DFT results

| crystal | symmetry | system | method | remark | result |
|---|---|---|---|---|---|
| Sr2NiCu3Si2 | P3m1 | (11-20) surface, 10.2 Å film | MACE-MPA-0 (machine-learned potential) | - | surface energy per unit area 1.01 J m-2 |
| Ca3Sm2UP6 | C2/m, #12 | - | r²SCAN | - | hole mass 8° off the bc-plane normal 0.67 m_0; hole effective mass along the b axis 1.3 m_0; hole band mass in a direction inclined at 8° to [001] 1.8 m_0 |
| Ni4TiSi3 | Cmm2, #35 | - | SOGGA | - | average DOS within approximately ±0.4 eV of the Fermi level 0.501 states/eV per atom |
| Ba4Bi3O10 | I4/mmm | - | r²SCAN | - | mean Ba Bader volume 25.0 Å3; mean Bi Bader volume 14.1 Å3; mean O Bader volume 15.4 Å3 |
| Sr2ZnSiS5 | P21/c, #14 | - | r2SCAN+rVV10 | - | total magnetic moment per atom 0.00 μ_B/atom |
| TiZrTa2Si2 | I4mm, #107 | - | r²SCAN | without LO-TO splitting | highest-frequency Γ mode without LO–TO splitting 392 cm^-1 |
| NaBO2 (sodium metaborate) | R-3c, #167 | - | r²SCAN | - | in-plane (ab) hole effective mass 1.3 m_0; c-axis hole effective mass 6.7 m_0 |
| La6GeAs3S2 | C2/m, #12 | - | r2SCAN+rVV10 | - | plasma frequency 2.60 eV; Fermi velocity v_F (rms) 5.62 ×10⁵ m/s; resistivity–mean free path product (ρλ) 42.7 ×10⁻¹⁶ Ω m²; minimum unscreened plasma frequency 2.30 eV; maximum Drude plasma frequency 2.82 eV; best-axis ρλ 36.6 ×10⁻¹⁶ Ω m² |
| CoNi5Si3 | Amm2 | - | r²SCAN | - | density ρ 7.56 g cm⁻³; signed distance to the hull of all other phases (positive above) 16 meV per atom |
| a-As0.14Sb0.22Se0.64 | - | - | r2SCAN+rVV10 | a learned potential made the glass; its conductivities tend to be high | Cahill-Pohl minimum thermal conductivity at 300 K 0.26 W/(m·K); κ_min (Cahill-Pohl, high-T limit) 0.26 W/(m·K); longitudinal sound velocity v_l 2.21 km/s; v_T 1.16 km/s |
| NaBaScSi2O7 | P21/m | holes | HSE06+SOC | - | S (600 K, doping 1e+18 cm⁻³) 759 μV K⁻¹; S (600 K, doping 1e+19 cm⁻³) 561 μV K⁻¹; S (600 K, doping 1e+20 cm⁻³) 363 μV K⁻¹; S (600 K, doping 1e+21 cm⁻³) 170 μV K⁻¹ |
| V4FeSe4 | I4/m, #87 | - | PBEsol+DMFT | - | maximum long-time d-shell magnetic moment in the paramagnetic phase 1.777 μB; largest instantaneous d-shell magnetic moment 2.229 μB |
| Rh2IrInB | P4/mmm, #123 | - | r²SCAN | - | ε_2^inter(3 eV) 13; ε_2^inter(5 eV) 8.0 |
| Nd2SnTe | I41/amd, #141 | - | HSE | - | formation enthalpy -1.35 eV per atom |
| Fr2CeCuCl6 | Fm-3m | - | r2SCAN+U | - | m(Ce) 1.00 μB |
| Ta2MnCo3 | R-3m, #166 | - | r2SCAN+SOC | - | orbital moment μ_L of Ta for spins parallel to the c axis -0.032 μB; orbital moment μ_L of Mn for spins parallel to the c axis 0.024 μB; orbital moment μ_L of Co for spins parallel to the c axis 0.045 μB; μ_orb of Co (spins ∥ a) 0.066 μB |